Simulation summary

Compound & Space group & Case & Method & Remark & Result \\
\hline
zincblende Si0.5Ge0.5 & - & germanium vacancy defect paired with carbon substituting for silicon, alloy with ordered site occupancy & r²SCAN & C_Si–v_Ge(0) can rearrange into a lower defect; C_Si(0) can rearrange into a lower defect; v_Ge(0) can rearrange into a lower defect & pairing energy ((C(Si)-Vac(Ge)) (q = 0) from C(Si) (q = 0) + Vac(Ge) (q = 0), energy cost of separating the pair) 0.34 eV \\
c-indium sesquioxide & - & fluorine substituting for oxygen paired with carbon substituting for oxygen & HSE06 & C_O–F_O(+7) may not be converged; C_O(+6) may not be converged & pairing energy (Fermi level at the host's own trapped hole's level, energy cost of separating the pair) -1.83 eV \\
alpha-quartz silicon(IV) oxide & P3221, no. 154 & gallium substituting for silicon paired with carbon substituting for oxygen & HSE06 & C_O–Ga_Si(-3) may not be converged; C_O–Ga_Si can rearrange into a lower defect & pairing energy (Fermi energy at the conduction band edge, energy cost of separating the pair) -1.43 eV \\
InGaZnO4 (indium gallium zinc oxide) & P2/m, no. 10 & tungsten substituting for indium paired with nitrogen substituting for oxygen, alloy with ordered site occupancy & HSE06 & N_O–W_In(+7) has rearranged away from the named sites; N_O–W_In(+7) may not be converged; N_O(+4) may not be converged; W_In(+3) may not be converged & pairing energy ((N(O)-W(In)) (q = +7) from N(O) (q = +4) + W(In) (q = +3), energy cost of separating the pair) -2.42 eV \\
zincblende gallium monoarsenide & F-43m, no. 216 & nitrogen substituting for arsenic paired with magnesium substituting for gallium & HSE06 & - & pairing energy (Fermi energy at the valence band edge, energy cost of separating the pair) 0.85 eV; pairing energy (Fermi energy at mid-gap, energy cost of separating the pair) 0.85 eV; pairing energy (Fermi energy at the conduction band edge, energy cost of separating the pair) 0.85 eV; pairing energy (neutral pair from neutral constituents, energy cost of separating the pair) 0.85 eV \\
zincite (zinc monoxide) & - & interstitial hydrogen paired with tin substituting for zinc & HSE06 & - & pairing energy (Fermi energy at the conduction band edge, energy cost of separating the pair) 0.91 eV; pairing energy (neutral pair from neutral constituents, energy cost of separating the pair) 0.91 eV \\
monoclinic hafnium dioxide & P21/c, no. 14 & titanium substituting for hafnium paired with indium substituting for hafnium & HSE06 & - & pairing energy ((In(Hf)-Ti(Hf)) (q = 0) from In(Hf) (q = 0) + Ti(Hf) (q = 0), energy cost of separating the pair) 0.19 eV; pairing energy ((In(Hf)-Ti(Hf)) (q = -1) from In(Hf) (q = -1) + Ti(Hf) (q = 0), energy cost of separating the pair) 0.17 eV; pairing energy ((In(Hf)-Ti(Hf)) (q = -2) from In(Hf) (q = -1) + Ti(Hf) (q = -1), energy cost of separating the pair) -0.15 eV; pairing energy ((In(Hf)-Ti(Hf)) (q = -3) from In(Hf) (q = -1) + Ti(Hf) (q = -2), energy cost of separating the pair) -0.33 eV \\
wurtzite AlN & P63mc & Be on Al's site next to Ge on Al's site & HSE06 & - & pairing energy (Fermi energy at the valence band edge, energy cost of separating the pair) 0.09 eV; pairing energy (Fermi energy at mid-gap, energy cost of separating the pair) 0.65 eV; pairing energy (Fermi energy at the conduction band edge, energy cost of separating the pair) -0.21 eV; pairing energy (neutral pair from neutral constituents, energy cost of separating the pair) 4.87 eV \\
ordered Hf0.5Zr0.5O2 & Pc, no. 7 & strontium substituting for hafnium paired with aluminum substituting for hafnium, alloy with ordered site occupancy & HSE06 & - & pairing energy (Fermi energy at mid-gap, energy cost of separating the pair) 0.12 eV; pairing energy (Fermi energy at the conduction band edge, energy cost of separating the pair) 0.12 eV \\
cubic scandium(III) oxide & Ia-3, no. 206 & silicon substituting for scandium paired with magnesium substituting for scandium & PBE0 & - & pairing energy ((Mg(Sc)-Si(Sc)) (q = +1) from Mg(Sc) (q = 0) + Si(Sc) (q = +1), energy cost of separating the pair) 0.62 eV; pairing energy ((Mg(Sc)-Si(Sc)) (q = 0) from Mg(Sc) (q = -1) + Si(Sc) (q = +1), energy cost of separating the pair) 0.27 eV; pairing energy ((Mg(Sc)-Si(Sc)) (q = -2) from Mg(Sc) (q = -1) + Si(Sc) (q = -1), energy cost of separating the pair) -0.07 eV \\
molybdenite (molybdenum(IV) sulfide) & P63/mmc, no. 194 & molybdenum vacancy defect paired with niobium substituting for molybdenum & r²SCAN & - & pairing energy ((Nb(Mo)-Vac(Mo)) (q = -1) from Nb(Mo) (q = -1) + Vac(Mo) (q = 0), energy cost of separating the pair) 0.26 eV; pairing energy ((Nb(Mo)-Vac(Mo)) (q = -2) from Nb(Mo) (q = -1) + Vac(Mo) (q = -1), energy cost of separating the pair) -0.13 eV \\
monoclinic ZrO2 & P21/c & Cl on O's site next to interstitial O & r²SCAN & - & pairing energy ((Cl(O)-O(i)) (q = +1) from Cl(O) (q = +1) + O(i) (q = 0), energy cost of separating the pair) 0.26 eV; pairing energy ((Cl(O)-O(i)) (q = -1) from Cl(O) (q = +1) + O(i) (q = -2), energy cost of separating the pair) 0.90 eV; pairing energy ((Cl(O)-O(i)) (q = -2) from Cl(O) (q = 0) + O(i) (q = -2), energy cost of separating the pair) 0.67 eV \\
sinoite (disilicon dinitride oxide) & - & nitrogen-on-oxygen antisite defect paired with aluminum substituting for silicon & HSE06 & - & pairing energy (Fermi energy at the valence band edge, energy cost of separating the pair) 0.07 eV; pairing energy (Fermi energy at mid-gap, energy cost of separating the pair) -1.47 eV; pairing energy (Fermi energy at the conduction band edge, energy cost of separating the pair) -1.70 eV; pairing energy (neutral pair from neutral constituents, energy cost of separating the pair) 0.41 eV \\
B1 magnesium monoxide & - & oxygen vacancy defect paired with nitrogen substituting for oxygen & PBE0 & - & pairing energy ((N(O)-Vac(O)) (q = +2) from N(O) (q = 0) + Vac(O) (q = +2), energy cost of separating the pair) 0.27 eV; pairing energy ((N(O)-Vac(O)) (q = +1) from N(O) (q = -1) + Vac(O) (q = +2), energy cost of separating the pair) 1.21 eV; pairing energy ((N(O)-Vac(O)) (q = 0) from N(O) (q = -1) + Vac(O) (q = +1), energy cost of separating the pair) 0.61 eV; pairing energy ((N(O)-Vac(O)) (q = -1) from N(O) (q = -1) + Vac(O) (q = 0), energy cost of separating the pair) 0.06 eV \\
zincblende indium monophosphide & - & indium vacancy defect paired with oxygen substituting for phosphorus & HSE06 & O_P–v_In can rearrange into a lower defect; v_In can rearrange into a lower defect & pairing energy ((O(P)-Vac(In)) (q = 0) from O(P) (q = +1) + Vac(In) (q = -1), energy cost of separating the pair) 1.49 eV; pairing energy ((O(P)-Vac(In)) (q = -1) from O(P) (q = +1) + Vac(In) (q = -2), energy cost of separating the pair) 1.78 eV; pairing energy ((O(P)-Vac(In)) (q = -2) from O(P) (q = +1) + Vac(In) (q = -3), energy cost of separating the pair) 2.05 eV \\
diamond cubic elemental silicon & - & interstitial chlorine paired with a substitutional tin impurity & HSE06 & - & pairing energy ((Sn(Si)-Cl(i)) (q = 0) from Sn(Si) (q = 0) + Cl(i) (q = 0), energy cost of separating the pair) -0.12 eV \\
α-quartz GeO2 & P3121 & F on O's site next to a vacancy of Ge & HSE06 & F_O–v_Ge can rearrange into a lower defect; v_Ge can rearrange into a lower defect & pairing energy ((F(O)-Vac(Ge)) (q = 0) from F(O) (q = +1) + Vac(Ge) (q = -1), energy cost of separating the pair) 3.35 eV; pairing energy ((F(O)-Vac(Ge)) (q = -1) from F(O) (q = +1) + Vac(Ge) (q = -2), energy cost of separating the pair) 3.68 eV \\
β-gallia & - & nitrogen substituting for oxygen paired with calcium substituting for gallium & r²SCAN & Ca_Ga–N_O(+1) has rearranged away from the named sites; the host may rearrange around Ca_Ga–N_O(+1) & pairing energy ((Ca(Ga)-N(O)) (q = +1) from Ca(Ga) (q = -1) + N(O) (q = +2), energy cost of separating the pair) 1.14 eV \\
4H-carborundum & - & silicon vacancy defect paired with arsenic substituting for silicon & HSE06 & As_Si–v_Si(0) can rearrange into a lower defect; As_Si–v_Si can rearrange into a lower defect; v_Si can rearrange into a lower defect & pairing energy (Fermi energy at mid-gap, energy cost of separating the pair) 0.51 eV; pairing energy (neutral pair from neutral constituents, energy cost of separating the pair) 2.36 eV \\
wurtzite beryllium monoxide & P63mc, no. 186 & oxygen vacancy defect paired with lithium substituting for beryllium & r²SCAN & - & pairing energy ((Li(Be)-Vac(O)) (q = +1) from Li(Be) (q = -1) + Vac(O) (q = +2), energy cost of separating the pair) 1.79 eV; pairing energy ((Li(Be)-Vac(O)) (q = 0) from Li(Be) (q = -1) + Vac(O) (q = +1), energy cost of separating the pair) 1.20 eV; pairing energy ((Li(Be)-Vac(O)) (q = -1) from Li(Be) (q = -1) + Vac(O) (q = 0), energy cost of separating the pair) 0.31 eV \\
zincblende aluminium arsenide & F-43m, no. 216 & oxygen substituting for arsenic paired with oxygen substituting for arsenic & HSE06 & the host may rearrange around O_As–O_As(-2) & pairing energy (Fermi energy at the conduction band edge, energy cost of separating the pair) 0.45 eV \\
cubic boron monoarsenide & - & interstitial hydrogen paired with silicon substituting for arsenic & HSE06 & - & pairing energy ((Si(As)-H(i)) (q = 0) from Si(As) (q = -1) + H(i) (q = +1), energy cost of separating the pair) 1.67 eV; pairing energy ((Si(As)-H(i)) (q = -2) from Si(As) (q = -1) + H(i) (q = -1), energy cost of separating the pair) -0.34 eV \\
BN (boron nitride) & F-43m, no. 216 & sulfur substituting for nitrogen paired with carbon substituting for boron & HSE06 & C_B–S_N(-2) can rearrange into a lower defect; C_B–S_N(-2) has rearranged away from the named sites; C_B–S_N can rearrange into a lower defect & pairing energy (Fermi energy at the conduction band edge, energy cost of separating the pair) 1.88 eV \\
wurtzite gallium mononitride & P63mc, no. 186 & zinc substituting for gallium paired with oxygen substituting for nitrogen & HSE06 & - & pairing energy ((O(N)-Zn(Ga)) (q = 0) from O(N) (q = +1) + Zn(Ga) (q = -1), energy cost of separating the pair) 0.87 eV \\